Computed values

- intermetallic Pt$_{4}$Cu$_{3}$ (space group No. 139): PBEsol cell volume (14 atoms) 188.8 Å³
- Sc$_{2}$FeVO$_{6}$ (scandium iron vanadium oxide) (space group No. 146): HSE06 cell volume (hexagonal axes) 325.4 Å³, number of formula units Z 3
- Ti6InBi (space group Pm-3): r2SCAN volume of the unit cell 146.1 Å³, number of formula units Z 1, volume per atom 18.27 Å³
- LiZnN (lithium zinc nitride) (space group No. 82): r2SCAN cell volume V (30 atoms) 292.8 Å³
- KNa$_{2}$SbO$_{4}$ (space group No. 13): PBEsol conventional cell volume 214.4 Å³, number of atoms in the cell 16
- Cs$_{2}$NaLaI$_{6}$ (cesium sodium lanthanum iodide) (space group No. 225): r2SCAN+rVV10 unit-cell volume 1886 Å³, number of formula units Z 4
- CsI (caesium iodide) (space group No. 225): LDA unit-cell volume 420.0 Å³, number of atoms in the cell 8
- In$_{2}$GaAlN$_{4}$ (indium gallium aluminum nitride) (space group No. 156): WC cell volume V (8 atoms) 106.8 Å³, volume per atom 13.35 Å³
- Hg2CdCl4 (space group C2/m): HSE06+D3 unit cell volume (14 atoms) 369.9 Å³, volume per atom 26.42 Å³
- 15R-carborundum: PBEsol unit cell volume (hexagonal axes, Z = 15) 310.5 Å³, volume per atom 10.35 Å³
- Ti$_{5}$Si (titanium silicide) (space group No. 65): PET-OMAD-S (machine-learned potential) volume of the unit cell 187.1 Å³, number of formula units Z 2
- La2Cu2AlInGa4 (space group Pmm2): MACE-MPA-0 (machine-learned potential) conventional cell volume 203.3 Å³, number of formula units Z 1